Computed values

CaInUCl6 in P-31c
functional: r²SCAN+U shifted to the HSE06 gap
n(0): 1.78
optical dielectric constant: 3.16
index of refraction n for 589 nm light: 1.83
optical birefringence (λ → ∞): 0.021
double refraction for 589 nm light: 0.024
Abbe number (ν_d): 16

YZr3 in Pmmn
functional: DFT-r2SCAN
smallest zirconium–zirconium separation d_min: 3.20 Å
nearest-neighbour bond length d(Y–Zr): 3.29 Å

CoGaGe in P4/nmm, +2.4% (001) biaxial strain, out-of-plane dimension fixed
functional: DFT-PBEsol
remark: doubtful
elastic strain energy: 13.31 meV atom⁻¹

C2H9BKN in P2_1/c, S_N
functional: DFT-HSE06
transition level ε(0/+) measured from the VBM: 2.82 eV
transition level ε(0/+) measured down from the CBM: 2.20 eV
transition level ε(−/0) measured from the VBM: 3.05 eV
transition level ε(−/0) measured down from the CBM: 1.97 eV

Ta2WRh9 in P4/mmm
functional: DFT-r2SCAN
principal EFG component V_zz at the Ta site: 0.42 ×10²¹ V/m²
Ta quadrupolar asymmetry parameter η_Q: 0.00
Ta NQCC (absolute value): 32.1 MHz
highest pure quadrupole resonance frequency of tantalum: 6.88 MHz

YRh2In in P4/mmm
functional: DFT-r2SCAN
ε′(633 nm): -3.7
Im(ε) at 633 nm: 15

CaNi4Cu in F-43m
functional: DFT-r2SCAN
heat of formation: 0.0 eV atom⁻¹

CrRu2Rh6 in C2/m
functional: DFT-r2SCAN
computed VBM–CBM gap: 0.0 eV

Cd3MnTe4 in Pmm2
functional: r²SCAN with spin–orbit coupling
anisotropy constant K: 0.037 MJ/m³
magnetic anisotropy energy (MAE): 0.063 meV per magnetic atom

MnZn12 in Im-3
functional: DFT-PBEsol
remark: without LO-TO splitting
top zone-centre optical mode: 243 cm⁻¹

FeIr2Al4 in R-3m
functional: r²SCAN with spin–orbit coupling
anisotropy constant K: -2.14 MJ/m³
magnetic anisotropy energy (MAE): -1.4 meV per magnetic atom
net spin magnetization: 0.27 T

InGeSb in R3m
functional: DFT-PBEsol
ρ_calc: 6.572 g/cc
mean nearest-neighbor separation: 2.844 Å
a-axis length: 3.969 Å
c: 17.18 Å
⟨d⟩ from the Sb site to its 3 NNs: 2.758 Å

Y2Pt2Cu in Immm
functional: DFT-r2SCAN
D(E_F) with spin-orbit interaction: 0.45 per eV per atom
cohesive energy including spin-orbit coupling: 5.48 eV atom⁻¹

Y2In3Ge3 in Pmmm
functional: DFT-r2SCAN
number of electrons in occupied 4d states per Y atom: 2.3
normalized first moment of the occupied Y 4d projected density of states about E_F: -2.84 eV
number of electrons in occupied 5s states per In atom: 1.1
normalized first moment of the occupied In 5s projected density of states about E_F: -5.59 eV
number of electrons in occupied 5p states per In atom: 1.9
normalized first moment of the occupied In 5p projected density of states about E_F: -3.69 eV

C7H7ClCoN2O4 in C2/c
functional: r²SCAN+rVV10 shifted to the HSE06 gap
photon energy at which the direct absorption coefficient reaches 1 μm⁻¹: 4.54 eV
computed absorption onset relative to the band gap: 0.13 eV
photon energy at which the direct absorption coefficient reaches 10 μm⁻¹: 6.59 eV
α at 589 nm (direct transitions only): 0.00 per μm
maximum theoretical PV efficiency for a 0.5-micrometer-thick absorber (direct absorption only): 0.0 %

Pb4MgS5 in R-3m
functional: DFT-HSE06
lowest optical-branch frequency at the BZ center (negative for an imaginary mode): 31.80 cm⁻¹